At the r2SCAN+rVV10 level, Pm-3m TmAu(111) on P41212 TeO2(101) (remark: this method failed a lab check: work of separation) shows a work of separation of 5.06 J/m².